{"compound": "Mg2GaCr3S8 (magnesium gallium chromium sulfide)", "space_group": "R-3m, no. 166", "system": "at 600 K", "method": "r2SCAN meta-GGA", "a-axis phonon thermal conductivity κph [W/m-K]": 5.2, "lattice contribution to the b-axis thermal conductivity [W/m-K]": 5.2, "c-axis lattice thermal conductivity [W/m-K]": 4.8}
{"compound": "Fe2Pd3Cu intermetallic", "space_group": "P4/mmm, no. 123", "method": "r2SCAN meta-GGA", "450 nm reflectance [%]": 60, "550 nm reflectance [%]": 60, "633 nm reflectance [%]": 63, "650 nm reflectance [%]": 62}
{"compound": "SrCuSn2Si", "space_group": "I4mm", "method": "PET-OMat-S (machine-learned potential)", "elastic stiffness constant C44 [GPa]": 31.14, "Poisson's ratio (Voigt–Reuss–Hill average)": 0.345, "isotropic aggregate VP [km s⁻¹]": 3.733, "shear sound speed (polycrystalline) [km s⁻¹]": 1.815, "θD^el [K]": 211.7}
{"compound": "a-Se0.71Ge0.23Si0.06", "method": "r2SCAN+rVV10", "remark": "a learned potential made the glass", "density [g/cc]": 3.98}
{"compound": "Cs3Hg2F9 (cesium mercury fluoride)", "space_group": "P-3m1, no. 164", "method": "HSE06 hybrid DFT", "calculated min. direct gap [eV]": 0.47, "calculated band gap with SOC [eV]": 0.47}
{"compound": "Sr2CaP2 (strontium calcium phosphide)", "space_group": "Ibam, no. 72", "system": "H at an interstitial site, in the growth that favours it most", "method": "r2SCAN+rVV10 with HSE06 band edges", "formation energy in the +1 charge state with the Fermi level at the valence band maximum [eV]": 0.37, "formation energy in the -1 charge state with the Fermi level at the valence band maximum [eV]": 2.09}
{"compound": "In3AlSb2As2", "space_group": "C2, no. 5", "system": "at 2 GPa", "method": "r2SCAN meta-GGA", "volume [Å^3/atom]": 29.1}
{"compound": "BiAlBr6 (bismuth aluminum bromide)", "space_group": "P-1, no. 2", "method": "r2SCAN+rVV10", "rms atomic displacement of bismuth per Cartesian direction at 0 K [Å]": 0.041, "rms atomic displacement of aluminum per Cartesian direction at 0 K [Å]": 0.057, "rms atomic displacement of bromine per Cartesian direction at 0 K [Å]": 0.056}